{"compound": "AgCr4NiS8", "space_group": "F-43m", "system": "on the lattice of AgCr4NiSe8", "method": "DFT-r2SCAN", "remark": "doubtful: the run may have ended in a false, metastable or unconverged electronic or spin state; without LO-TO splitting", "highest-frequency Γ mode without LO–TO splitting [cm^-1]": 350}
{"compound": "FePd12Cu6", "space_group": "R-3, rhombohedral", "method": "DFT-r2SCAN", "Fe 3d contribution to N(E_F) in states per eV per Fe atom": 0.58, "Pd 4d contribution to N(E_F) in states per eV per Pd atom": 0.66, "Cu 3d contribution to N(E_F) in states per eV per Cu atom": 0.18}
{"compound": "Ca2YAg3", "space_group": "P4/mmm", "method": "DFT-r2SCAN", "single-crystal elastic constant C11 [GPa]": 68.6, "single-crystal elastic constant C12 [GPa]": 37.7, "single-crystal elastic constant C13 [GPa]": 35.7, "single-crystal elastic constant C33 [GPa]": 72.2, "single-crystal elastic constant C44 [GPa]": 20.0, "single-crystal elastic constant C66 [GPa]": 24.5}
{"compound": "VSi", "space_group": "P2_13, cubic", "method": "DFT-r2SCAN", "density [g cm⁻³]": 5.019, "mean nearest-neighbor separation [Å]": 2.377, "lattice constant a [Å]": 4.711, "average distance from Si to its 13 nearest neighbors [Å]": 2.704}
{"compound": "WGeSi", "space_group": "Cmmm", "method": "PET-OMat-S (machine-learned potential)", "min. optical phonon freq. at Γ (imag. as negative) [cm^-1]": 125.1}
{"compound": "C6H3N5", "space_group": "P2_1/c, monoclinic", "method": "DFT-HSE06", "calculated bandgap energy [eV]": 3.8}
{"compound": "Ge3Te2Se", "space_group": "C2/m, monoclinic", "method": "r²SCAN + SOC", "remark": "The undoped crystal's own electrons and holes change the coefficient by 10 μV/K or more up to 10¹⁸ per cm³ at 300 K, up to 10¹⁹ at 600 K and up to 10²⁰ at 900 K, and the second set's often at heavier doping and lower temperature too. Those values hang on the gap, and on giving electrons and holes the same relaxation time. r2SCAN usually makes a gap too narrow. HSE06 gives these bands a gap of 0.31 eV", "thermopower S at 300 K (undoped, direction of third-highest electrical conductivity) [μV K⁻¹]": 109, "thermopower S at 600 K (undoped, direction of third-highest electrical conductivity) [μV K⁻¹]": 75, "thermopower S at 900 K (undoped, direction of third-highest electrical conductivity) [μV K⁻¹]": 58}
{"compound": "Ca3PtSi3", "space_group": "C2/m, monoclinic", "method": "DFT-r2SCAN", "incompressibility [GPa]": 70}